DFT results

At the SevenNet-0 (machine-learned potential) level, Cu2In3 [C2/m] (remark: doubtful: it relaxed to a cell whose proportions differ from the given one's by over 8%) shows a cell volume V (Z = 2) of 200.6 Å³ and a volume per atom of 20.06 Å³.
At the DFT-r2SCAN level, GeSi3 [Cmme] shows a unit-cell volume of 350.8 Å³, a number of formula units Z of 4 and a volume per atom of 21.92 Å³.
At the DFT-r2SCAN level, BaCu2Zn3 [Cmcm] shows a volume of the conventional unit cell (24 atoms) of 444.0 Å³ and a volume per atom of 18.50 Å³.
At the DFT-PBEsol level, CuAuZnGeTe4 [I-4] shows a volume of the conventional unit cell (16 atoms) of 447.1 Å³ and a volume per atom of 27.94 Å³.
At the DFT-PBE level, Ba2ZrPbO6 [P4/mmm] shows a volume of the conventional unit cell of 157.2 Å³ and a number of atoms in the cell of 10.
At the revPBE level, CaIrO3 [Cmcm] shows a cell volume V (20 atoms) of 237.2 Å³ and a volume per atom of 11.86 Å³.
At the DFT-r2SCAN level, B2Fe3U [P6/mmm] shows a volume of the unit cell of 62.50 Å³ and a number of formula units Z of 1.
According to DFT-r2SCAN, Ag5CuSc6 [Immm] has a unit cell volume (24 atoms) of 466.3 Å³.